First-principles data

DFT-HSE06 run on C11H11NO5Zn (space group P21) finished: computed band gap E_g = 5.07 eV
DFT-r2SCAN run on hexagonal close-packed zinc finished: effective isotropic shear modulus μ = 44.4 GPa, isotropic modulus of elasticity E = 112 GPa, effective isotropic Poisson ratio = 0.266, C11 = 200 GPa, C12 = 49.7 GPa; vs measured: shear modulus 37.9 GPa, Young's modulus 105 GPa (hcp), Poisson's ratio 0.25 (298 K), C11 163 GPa (hcp, single crystal, 298 K), C12 34.2 GPa (hcp)
r2SCAN+rVV10 run on Sr5Al2As6 (space group Pbam) finished: 3p-projected electron count per Al site in the occupied bands = 1.9, 4s-projected electron count per As site in the occupied bands = 1.7, As 4s-band center vs. VBM (occupied states) = -10.31 eV, 4p-projected electron count per As site in the occupied bands = 4.4, As 4p-band center vs. VBM (occupied states) = -2.10 eV
r2SCAN+U and HSE06 run on manganese chromate (space group Cmcm) finished: electronic contribution to the dielectric constant = 5.13, ionic contribution to the dielectric constant = 4.27, refractive index (RI) = 2.26, linear birefringence = 0.275, normal-incidence reflectivity from ε_∞ = 0.150, electronic part of the polarisability (α_el) = 10.5 Å³ per formula unit
DFT-r2SCAN run on Zn3As2O6 (space group Pbam), neutral O vacancy, site 8i at 0.09 0.9 0.33, O-rich finished: formation energy without structural relaxation = 4.77 eV, total moment difference (final − initial) = 0.0 Bohr magnetons
BEEF-vdW run on Fe2Pt2PdNi2 (space group C2/m), +1% strain along [001], no Poisson relaxation finished: net magnetic moment μ = 1.16 μB/atom
r2SCAN + spin-orbit coupling run on cubic perovskite rubidium lead trichloride, hole-type charge carriers finished: 900 K Seebeck coefficient when doped to 1e+18 carriers per cubic centimeter = 420 μV K⁻¹, 900 K Seebeck coefficient when doped to 1e+19 carriers per cubic centimeter = 231 μV K⁻¹, 900 K Seebeck coefficient when doped to 1e+20 carriers per cubic centimeter = 94 μV K⁻¹
DFT-PBEsol run on BaSrCa2Sb2O (space group I4mm) (remark: without LO-TO splitting) finished: highest-frequency Γ mode without LO–TO splitting = 294 cm⁻¹